{"compound": "Mg3Sb", "space_group": "Pm-3m, No. 221", "method": "r²SCAN", "computed band gap in the presence of spin-orbit coupling [eV]": 0.00}
{"compound": "WCrRh6", "space_group": "P4/mmm", "method": "r²SCAN", "reflectance trough wavelength [nm]": 470, "reflectance at the local minimum of the reflection spectrum [%]": 66}
{"compound": "bixbyite In2O3", "space_group": "Ia-3", "system": "vacancy of In next to interstitial H", "method": "r²SCAN", "remark": "the host may rearrange around v_In–H_i(+2); the host may rearrange around v_In(+1)", "pairing energy for (V(In)-H(i))^{2+} from V(In)^{+} + H(i)^{+} (positive means attraction) [eV]": 0.99}
{"compound": "monoclinic HfZrO4 (10-2) grown on CoSi2 (110)", "method": "r²SCAN+rVV10", "remark": "this method missed its lab check", "out-of-plane static dielectric constant of the film material (bulk value)": 20.7, "clamped-ion bulk permittivity of the film material in the film thickness direction": 4.86}